Calculated properties

Crystal; Symmetry; Theory; Result
GeSb2Se7; P1; r²SCAN+rVV10; "theoretical density 4.98 g/cm3; energy above the convex hull of competing phases 31 meV per atom; crystal binding energy relative to isolated atoms 3.06 eV per atom"
CeRuAl; Pnma; DFT (r2SCAN); theoretical density 7.65 g/cm3
V6WCr5; Cmmm; DFT (r2SCAN); theoretical density 7.99 g/cm3
ordered Mo0.5W1.5IrNi; Fmm2; DFT (r2SCAN); "theoretical density 17.00 g/cm3; average nearest-neighbor distance 2.636 angstrom; a-axis lattice constant 5.432 angstrom; unit cell dimension b 7.754 angstrom; unit-cell parameter c 10.66 angstrom; mean bond length at the Mo site for 12-fold coordination 2.706 angstrom"